Computed values

Crystal  Space group  Case  Functional  Result
Cd1 Hg1 Se2  P4̄m2, #115  periodic 2/2 multilayer  PBEsol  G_Hill 14.56 GPa; E_Hill 39.95 GPa; ν_VRH 0.372; polycrystalline P-wave velocity 3.231 km s⁻¹; transverse acoustic velocity v_T in polycrystalline form 1.460 km s⁻¹; Θ_D (elastic) 160.3 K
Ag1 Ir7  Fm3̄m, #225  -  MACE-MPA-0 (machine-learned potential)  G_Hill 178.1 GPa; E_Hill 458.8 GPa; C11 541.9 GPa; C12 270.0 GPa; C44 213.4 GPa; ν_VRH 0.288
Cu1 In3 P2 Se2  P4̄m2, #115  -  PBEsol  G_Hill 26.67 GPa; E_Hill 70.34 GPa; C11 108.4 GPa; C12 33.48 GPa; C13 53.20 GPa; C33 85.68 GPa
H6 K2 Si1  Fm3̄m, #225  -  r2SCAN  G_Hill 12.94 GPa; E_Hill 32.25 GPa; C11 36.84 GPa; C12 13.34 GPa; C44 13.80 GPa